Computed values

## monoclinic Rb2NbF2Br4 [C2/m]
WC results
unit cell volume (18 atoms): 522.1 Å³

## cubic SrI2 [Fm-3m]
PBE results
unit cell volume: 524.1 Å³
number of atoms in the cell: 12

## Lu2AgO2 [I4/mmm]
HSE06 results
unit cell volume: 172.8 Å³
number of atoms in the cell: 10

## hexagonal V2SiN2S2 [P-6m2]
r2SCAN results
unit cell volume (7 atoms): 80.78 Å³
volume per atom: 11.54 Å³

## monoclinic CsHTe [P21/m]
HSE06 results
unit cell volume (Z = 2): 247.5 Å³
volume per atom: 41.24 Å³

## cubic BaSn2 [Fd-3m]
PBEsol results
unit cell volume: 737.5 Å³
number of formula units Z: 8
volume per atom: 30.73 Å³

## triclinic MgZnCdS3 [P1]
MACE-MPA-0 (machine-learned potential) results
unit cell volume: 276.4 Å³
number of formula units Z: 2

## WNiP [P-62m]
r2SCAN results
unit cell volume: 109.4 Å³
number of formula units Z: 3
volume per atom: 12.16 Å³

## cubic MnCo20Al2B7 [Fm-3m]
r2SCAN results
unit cell volume: 1140 Å³
number of formula units Z: 4

## cubic Al3InAs4 [P-43m]
LDA results
unit cell volume: 188.1 Å³
number of formula units Z: 1
volume per atom: 23.51 Å³

## rhombohedral CdAl4As4S [R3m]
r2SCAN results
unit cell volume (hexagonal axes): 706.5 Å³
number of formula units Z: 3

## orthorhombic In2TeS2 [Cmc21]
r2SCAN+rVV10 results
unit cell volume (20 atoms): 588.4 Å³
volume per atom: 29.42 Å³

## hexagonal CoCu3 [P-6m2]
MACE-MPA-0 (machine-learned potential) results
unit cell volume (Z = 1): 46.81 Å³

## Ba3Sr3Mg3ZnHg2N3 [Pmmm]
r2SCAN results
unit cell volume (Z = 1): 392.8 Å³

## Mo2VReTe8 [Imm2]
r2SCAN+rVV10 results
unit cell volume: 613.2 Å³
number of atoms in the cell: 24

## monoclinic PS3F [Pc]
r2SCAN+D3(BJ) results
unit cell volume: 222.8 Å³
number of atoms in the cell: 10
volume per atom: 22.28 Å³

## orthorhombic NaNiSiO4 [P212121]
PBE+U results
unit cell volume (28 atoms): 398.7 Å³

## BaCdBO3F [P-6]
r2SCAN results
unit cell volume (Z = 1): 104.5 Å³

## lautite (CuAsS) [Pnma]
r2SCAN+D4 results
unit cell volume (12 atoms): 228.0 Å³

## monoclinic CdSnO3 [C2/m]
SevenNet-0 (machine-learned potential) results
unit cell volume: 283.5 Å³
number of atoms in the cell: 20

## tetragonal LaCoNiB2 [I-4m2]
SevenNet-0 (machine-learned potential) results
unit cell volume: 133.1 Å³
number of formula units Z: 2

## rhombohedral HgS [R3m]
BEEF-vdW results
unit cell volume (hexagonal axes): 836.9 Å³
number of formula units Z: 15

## orthorhombic GeS2 [Pnnm]
HSE06 results
unit cell volume (Z = 2): 133.9 Å³

## orthorhombic Ti5Ir6Cu [Immm]
MACE-MPA-0 (machine-learned potential) results
unit cell volume: 352.7 Å³
number of atoms in the cell: 24

## orthorhombic La6ZnGa5 [Immm]
PET-MAD-S 1.6 (machine-learned potential) results
unit cell volume: 644.5 Å³
number of atoms in the cell: 24

## monoclinic CsAgHfTe3 [P21/m]
r2SCAN+rVV10 results
unit cell volume: 405.1 Å³
number of atoms in the cell: 12

## orthorhombic LaMnAlO4 [Pnma]
r2SCAN+U results
unit cell volume: 393.4 Å³
number of formula units Z: 4
volume per atom: 14.05 Å³

## orthorhombic Ba8P3N [C222]
r2SCAN+rVV10 results
unit cell volume (Z = 2): 1041 Å³

## gamma-CrO(OH) [Cmc21]
r2SCAN+rVV10 results
unit cell volume (16 atoms): 139.2 Å³
volume per atom: 8.700 Å³

## Ta2I [C2/m]
PW91 results
unit cell volume: 131.1 Å³
number of atoms in the cell: 6

## triclinic Cu2GeO5 [P-1]
r2SCAN results
unit cell volume (Z = 4): 328.6 Å³

## Hf4PdAu [Cmmm]
r2SCAN results
unit cell volume (12 atoms): 237.8 Å³
volume per atom: 19.82 Å³